Br7PuRb3 [Cm] was studied in r2SCAN+U, where its total magnetic moment equals 0.00 μB per formula unit.

Within r²SCAN, Mo5N6 [P63/mcm] is found to have a total magnetic moment of 0.00 μB per formula unit.

tolbachite (Cl2Cu) was studied in r2SCAN+D4, where its total magnetic moment equals 0.00 μB per formula unit.

Ga2InZn [P42/mnm] was studied in r²SCAN, where its total magnetic moment equals 0.00 μB per formula unit.

Co2Hf2Sc [P4/mbm] was studied in r²SCAN, where its total magnetic moment equals 0.00 μB per formula unit.

Within r2SCAN+rVV10, F7IrTe [P21/m] is found to have a total magnetic moment of 0.00 μB per formula unit.

Within r²SCAN, Cu9P [Cmmm] is found to have a total magnetic moment of 0.00 μB per formula unit.

Within r²SCAN, AcO2PrTe [Pmmn] (remark: 4f moments left out) is found to have a total magnetic moment of 0.00 μB per formula unit.

Li2Ca3Mg4C6P5 [R3m] was studied in r²SCAN, where its total magnetic moment equals 0.00 μB per formula unit.

Within r²SCAN, Ag3Ga8Mg3 [Pm-3m] is found to have a total magnetic moment of 0.00 μB per formula unit.

Ca2Ni15Sb2 [R-3m] was studied in r²SCAN, where its total magnetic moment equals 7.11 μB per formula unit.

Al2Mn [P6/mmm] was studied in LDA (remark: not the ground state), where its total magnetic moment equals 2.50 μB per formula unit.

YSiS [P31m] was studied in r²SCAN, where its total magnetic moment equals 0.00 μB per formula unit.

Within PBEsol, Ni3Zn [I4/mmm] is found to have a total magnetic moment of 0.94 μB per formula unit.

FeO8Si3 [P2] was studied in r2SCAN+U, where its total magnetic moment equals 0.00 μB per formula unit.

CoRu [P-3m1] was studied in HSE06 (remark: another spin order may be lower), where its total magnetic moment equals 4.08 μB per formula unit.

Within r²SCAN, ClNZn2 [P-4m2] is found to have a total magnetic moment of 0.00 μB per formula unit.

Within r2SCAN+rVV10, Bi3Pd5Sc2 [P4/mmm] is found to have a total magnetic moment of 0.00 μB per formula unit.

Within HSE06, O6Rh2W [P42/mnm] is found to have a total magnetic moment of 0.00 μB per formula unit.

Within r²SCAN, B3CSc2 [Fmmm] is found to have a total magnetic moment of 0.00 μB per formula unit.

Within SOGGA11, AlFe2GaNi12 [I4/mmm] (remark: another spin order may be lower) is found to have a total magnetic moment of 10.21 μB per formula unit.

Within r2SCAN+rVV10, FeLi2O3 [Cmc21] is found to have a total magnetic moment of 0.00 μB per formula unit.

SrMn2P2 [P-3m1] was studied in r²SCAN (remark: doubtful: it relaxed to a cell whose proportions differ from the given one's by over 8%; other calculations of this phase find no net moment), where its total magnetic moment equals 9.79 μB per formula unit.

Li4NpO5 [I4/m] was studied in BEEF-vdW (remark: other calculations of this phase find no net moment), where its total magnetic moment equals 1.0 μB per formula unit.

Hg3Se2S [Imm2] was studied in r2SCAN+rVV10, where its total magnetic moment equals 0.00 μB per formula unit.

Within HSE06, AlMnNiRh [Pmmm] (remark: doubtful: it relaxed to a cell whose proportions differ from the given one's by over 8%; another spin order may be lower) is found to have a total magnetic moment of 5.11 μB per formula unit.

GaNbO6Ru [P21/c] was studied in r²SCAN, where its total magnetic moment equals 0.00 μB per formula unit.

Within r²SCAN, CaO8Re2 [P213] is found to have a total magnetic moment of 0.00 μB per formula unit.

Within r2SCAN+rVV10, BaMg2Bi2 [I4/mmm] is found to have a total magnetic moment of 0.00 μB per formula unit.

NbSnTa [I4mm] was studied in r²SCAN, where its total magnetic moment equals 0.00 μB per formula unit.

Mo3Ta [P4/nmm] was studied in r²SCAN, where its total magnetic moment equals 0.00 μB per formula unit.

inverse spinel Fe2MgO4 [Imma] was studied in r²SCAN, where its total magnetic moment equals 0.00 μB per formula unit.